CaCrF₅ in Immm was studied in SCAN+rVV10, where its net magnetic moment μ equals 0.00 Bohr magnetons per atom.

Hf₂CuAl₃ in P6₃/mmc was studied in r2SCAN, where its net magnetic moment μ equals 0.20 Bohr magnetons per atom.

Within r2SCAN, Ag₃ReO₄Se in P2₁3 is found to have a net magnetic moment μ of 0.00 Bohr magnetons per atom.

VAsO₂Cl in P2₁/m was studied in r2SCAN+U, where its net magnetic moment μ equals 0.00 Bohr magnetons per atom.

Within r2SCAN, InNi₄ in Immm (FM spin arrangement) is found to have a net magnetic moment μ of 0.36 Bohr magnetons per atom.

Within r2SCAN+rVV10, Cs3BiSe4 in P21/c is found to have a net magnetic moment μ of 0.00 Bohr magnetons per atom.

Ca₈SnGe₂ in C2/m was studied in r2SCAN, where its net magnetic moment μ equals 0.12 Bohr magnetons per atom.

In the lab, MnPtGa (F-43m) shows a saturation moment per atom of 1.06 μB (C1_b half-Heusler). MnPtGa in F4̄3m was studied in r2SCAN, where its net magnetic moment μ equals 0.00 Bohr magnetons per atom.